First-principles data

compound & symmetry & method & r2SCAN London penetration depth λ_L in the clean limit, including any SOC correction [nm] & clean-limit coherence length (r2SCAN, with any SOC correction) [nm] & λ × mean-squared phonon energy from r2SCAN (SOC correction included, if any) [meV²] & logarithmic average phonon frequency ω_log [meV] \\
\hline
La₂Rh₄Zn₃ & #64 & r2SCAN & 99 & 1291 & 64 & 10.5 \\